Calculated properties

1. tetragonal LiCd₂AlTe₄ in I4̄: r2SCAN+rVV10 nearest-neighbour bond length d(Al–Te) 2.62 Å, nearest-neighbour bond length d(Li–Te) 2.70 Å, nearest-neighbour bond length d(Cd–Te) 2.82 Å
2. orthorhombic MoNi in Cmcm: r2SCAN meta-GGA distance between nearest nickel atoms 2.42 Å, distance between nearest molybdenum atoms 2.56 Å
3. CsSrF3 in Pm-3m: r2SCAN meta-GGA nearest-neighbour bond length d(Sr–F) 2.38 Å, nearest-neighbour bond length d(Cs–F) 3.37 Å
4. tetragonal FrLiZnTe₂ in I4̄m2: r2SCAN+rVV10 nearest-neighbour bond length d(Li–Te) 2.73 Å, nearest-neighbour bond length d(Zn–Te) 2.73 Å, nearest-neighbour bond length d(Fr–Te) 3.96 Å
5. orthorhombic FeRhAu in Cmcm: r2SCAN meta-GGA nearest-neighbour bond length d(Fe–Rh) 2.54 Å, nearest-neighbour bond length d(Fe–Au) 2.69 Å
6. Ac2CuCoO6 in C2/m: r2SCAN+U nearest-neighbour bond length d(Co–O) 1.89 Å, nearest-neighbour bond length d(Cu–O) 1.98 Å, nearest-neighbour bond length d(Ac–O) 2.68 Å
7. orthorhombic CsLuF₄ in Cmcm: r2SCAN meta-GGA nearest-neighbour bond length d(Lu–F) 2.10 Å, nearest-neighbour bond length d(Cs–F) 3.00 Å
8. C15H14O5S in P-1: r2SCAN+rVV10 nearest-neighbour bond length d(C–H) 1.08 Å, nearest-neighbour bond length d(C–O) 1.22 Å, distance between nearest carbon atoms 1.38 Å, nearest-neighbour bond length d(O–S) 1.43 Å
9. orthorhombic KNaAuSb in Amm2: r2SCAN+rVV10 nearest-neighbour bond length d(Au–Sb) 2.66 Å, nearest-neighbour bond length d(K–Sb) 3.36 Å, nearest-neighbour bond length d(Na–Sb) 3.37 Å
10. hexagonal Zr₄AuSnC₂ in P6̄m2: r2SCAN meta-GGA nearest-neighbour bond length d(Zr–C) 2.31 Å, nearest-neighbour bond length d(Zr–Au) 2.96 Å, nearest-neighbour bond length d(Zr–Sn) 3.11 Å
11. rhombohedral Tl₂PaW₃O₁₂ in R3̄m: r2SCAN meta-GGA nearest-neighbour bond length d(W–O) 1.91 Å, nearest-neighbour bond length d(Pa–O) 2.18 Å, nearest-neighbour bond length d(Tl–O) 2.79 Å
12. rhombohedral Mg₂InPaO₆ in R3: r2SCAN meta-GGA nearest-neighbour bond length d(Mg–O) 2.04 Å, nearest-neighbour bond length d(In–O) 2.15 Å, nearest-neighbour bond length d(Pa–O) 2.16 Å
13. orthorhombic GdNi₁₂B₆ in Cmc2₁: r2SCAN meta-GGA nearest-neighbour bond length d(Ni–B) 1.97 Å, nearest-neighbour bond length d(Gd–B) 2.98 Å
14. Ba6Bi2PN in P21/c: r2SCAN+rVV10 nearest-neighbour bond length d(Ba–N) 2.78 Å, nearest-neighbour bond length d(Ba–P) 3.11 Å, nearest-neighbour bond length d(Ba–Bi) 3.55 Å
15. monoclinic HgMn₄Cl₈ in C2/m: r2SCAN+U nearest-neighbour bond length d(Mn–Cl) 2.53 Å, distance between nearest mercury atoms 3.73 Å
16. rhombohedral Cs₄PbCl₆ in R3̄c: r2SCAN+rVV10 nearest-neighbour bond length d(Pb–Cl) 2.89 Å, nearest-neighbour bond length d(Cs–Cl) 3.41 Å
17. C10H10Cl4I2N2O2U in C2/m: r2SCAN+rVV10 nearest-neighbour bond length d(N–H) 1.03 Å, nearest-neighbour bond length d(H–C) 1.08 Å, distance between nearest carbon atoms 1.38 Å, nearest-neighbour bond length d(U–O) 1.78 Å, nearest-neighbour bond length d(C–I) 2.08 Å, nearest-neighbour bond length d(H–Cl) 2.41 Å
18. tetragonal LiY₂AlO in P4/mmm: r2SCAN meta-GGA nearest-neighbour bond length d(Li–O) 2.05 Å, nearest-neighbour bond length d(Y–O) 2.38 Å, nearest-neighbour bond length d(Y–Al) 3.14 Å
19. FrMnMo2O8 in C2/m: r2SCAN+U nearest-neighbour bond length d(Mo–O) 1.73 Å, nearest-neighbour bond length d(Mn–O) 1.92 Å, nearest-neighbour bond length d(Fr–O) 3.29 Å
20. tetragonal Ga₂Al in P4/mmm: r2SCAN meta-GGA distance between nearest gallium atoms 2.53 Å, nearest-neighbour bond length d(Ga–Al) 2.76 Å
21. K8BaTe6 in I-42m: r2SCAN+rVV10 distance between nearest tellurium atoms 3.07 Å, nearest-neighbour bond length d(Ba–Te) 3.36 Å, nearest-neighbour bond length d(K–Te) 3.57 Å
22. Nb2O5 in P21/m: r2SCAN+rVV10 nearest-neighbour bond length d(Nb–O) 1.71 Å
23. orthorhombic La₂RhPt₇P in Amm2: r2SCAN meta-GGA nearest-neighbour bond length d(Rh–P) 2.18 Å, nearest-neighbour bond length d(Pt–P) 2.27 Å, distance between nearest platinum atoms 2.67 Å, nearest-neighbour bond length d(La–Pt) 3.03 Å
24. rhombohedral Th₂H₂SeS₂ in R3̄m: r2SCAN+rVV10 nearest-neighbour bond length d(Th–H) 2.33 Å, nearest-neighbour bond length d(Th–S) 2.77 Å, nearest-neighbour bond length d(H–Se) 3.01 Å
25. claudetite (As₂O₃) in P2₁/c: r2SCAN+rVV10 nearest-neighbour bond length d(As–O) 1.79 Å
26. hexagonal Nb₄C₂AsP in P6̄m2: r2SCAN meta-GGA nearest-neighbour bond length d(Nb–C) 2.22 Å, nearest-neighbour bond length d(Nb–P) 2.58 Å, nearest-neighbour bond length d(Nb–As) 2.68 Å
27. hexagonal Cm(BF₄)₃ in P6₃/m: r2SCAN meta-GGA nearest-neighbour bond length d(B–F) 1.33 Å, nearest-neighbour distance d(Cm–F) 2.40 Å
28. Rb2PdBr3F in Amm2: r2SCAN+rVV10 nearest-neighbour bond length d(Pd–F) 2.05 Å, nearest-neighbour bond length d(Pd–Br) 2.39 Å, nearest-neighbour bond length d(Rb–F) 2.88 Å
29. monoclinic Ba₃O₂Cl₂ in C2/m: r2SCAN+rVV10 nearest-neighbour bond length d(Ba–O) 2.51 Å, nearest-neighbour bond length d(Ba–Cl) 3.15 Å
30. NiCu3Au2 in Cmmm: r2SCAN meta-GGA nearest-neighbour bond length d(Ni–Cu) 2.45 Å, nearest-neighbour bond length d(Cu–Au) 2.56 Å
31. CrBe12 in I4/mmm: r2SCAN meta-GGA distance between nearest beryllium atoms 2.06 Å, nearest-neighbour bond length d(Cr–Be) 2.52 Å
32. orthorhombic Y₂NiPt in Pmc2₁: r2SCAN meta-GGA nearest-neighbour bond length d(Ni–Pt) 2.66 Å, nearest-neighbour bond length d(Y–Ni) 2.90 Å, nearest-neighbour bond length d(Y–Pt) 2.92 Å